DFT results

Formula & Symmetry & Method & Result & experiment \\
\hline
Zr₂FeNiSb₂ & R3m & r2SCAN & entropy of lattice vibrations at 50 K 12.0 J/(mol K); entropy of lattice vibrations at 100 K 52.2 J/(mol K); entropy of lattice vibrations at 200 K 129.0 J/(mol K); entropy of lattice vibrations at 298 K 183.0 J/(mol K); entropy of lattice vibrations at 600 K 283.8 J/(mol K); entropy of lattice vibrations at 1000 K 359.4 J/(mol K) & - \\
rock-salt TiN & Fm3̄m & PET-MAD, by thermodynamic integration & uMLIP-predicted melting point 3945 K; melting enthalpy ΔHm from a foundation-model potential 129.2 kJ/mol; volume change on melting (universal potential) 24.2 % & melting point = 2947 °C (in hydrogen) \\
Ag₆NiCl₁₂ & R3̄ & r2SCAN+U+rVV10 & energy above hull (E_hull) 44 meV atom⁻¹; DOS at the Fermi level 0.45 per eV per atom; bare Sommerfeld coefficient 20.3 mJ/(mol K²); crystal density 4.45 g/cm3 & - \\
Mg₄TiTa₃N₈ & R3̄m & r2SCAN & energy above hull (E_hull) 62 meV atom⁻¹; atomisation energy per atom 5.97 eV atom⁻¹; DOS at the Fermi level 0.25 per eV per atom; bare Sommerfeld coefficient 9.6 mJ/(mol K²); crystal density 8.11 g/cm3; formation energy with SOC -1.357 eV atom⁻¹ & - \\
Fr2PdCl5 & P4/mmm & r2SCAN+rVV10 & entropy of lattice vibrations at 50 K 69.6 J/(mol K); entropy of lattice vibrations at 100 K 149.6 J/(mol K); entropy of lattice vibrations at 200 K 262.4 J/(mol K); entropy of lattice vibrations at 298 K 336.8 J/(mol K); entropy of lattice vibrations at 600 K 472.8 J/(mol K); entropy of lattice vibrations at 1000 K 573.6 J/(mol K) & - \\
Zr₂Ti₄C₃Sb₃ & C2/c & r2SCAN & energy above hull (E_hull) 69 meV atom⁻¹; atomisation energy per atom 5.85 eV atom⁻¹; DOS at the Fermi level 0.58 per eV per atom; bare Sommerfeld coefficient 16.3 mJ/(mol K²); crystal density 6.71 g/cm3; formation energy with SOC -0.795 eV atom⁻¹ & - \\
Ti₂VPd₉ & P4/mmm & r2SCAN & energy above hull (E_hull) 0.0 meV atom⁻¹; atomisation energy per atom 4.78 eV atom⁻¹; DOS at the Fermi level 0.26 per eV per atom; bare Sommerfeld coefficient 7.4 mJ/(mol K²); crystal density 10.37 g/cm3 & - \\
MnNi₁₅Ge₄ & P4/mmm & r2SCAN & energy above hull (E_hull) 9 meV atom⁻¹; atomisation energy per atom 4.65 eV atom⁻¹; DOS at the Fermi level 0.56 per eV per atom; bare Sommerfeld coefficient 26.2 mJ/(mol K²); crystal density 9.19 g/cm3 & - \\
K3Ag2PdBr9 & P-3m1 & r2SCAN+rVV10 & energy above hull (E_hull) 22 meV atom⁻¹; atomisation energy per atom 2.82 eV atom⁻¹; DOS at the Fermi level 0.21 per eV per atom; bare Sommerfeld coefficient 7.5 mJ/(mol K²); crystal density 4.39 g/cm3 & - \\
MgAg₂Au₆ & C2/m & r2SCAN & energy above hull (E_hull) 67 meV atom⁻¹; atomisation energy per atom 3.26 eV atom⁻¹; DOS at the Fermi level 0.28 per eV per atom; bare Sommerfeld coefficient 5.94 mJ/(mol K²); crystal density 14.67 g/cm3; formation energy with SOC -0.159 eV atom⁻¹ & - \\
SrCa2Al4 & Immm & r2SCAN & energy above hull (E_hull) 63 meV atom⁻¹; atomisation energy per atom 3.16 eV atom⁻¹; DOS at the Fermi level 0.49 per eV per atom; bare Sommerfeld coefficient 8.12 mJ/(mol K²); crystal density 2.40 g/cm3 & - \\
BaSeS₃ & Pnma & r2SCAN+rVV10 & CV at 50 K 43.5 J/(mol K); CV at 100 K 79.0 J/(mol K); CV at 200 K 106.5 J/(mol K); CV at 298 K 115.5 J/(mol K); CV at 600 K 122.5 J/(mol K); CV at 1000 K 124.0 J/(mol K) & - \\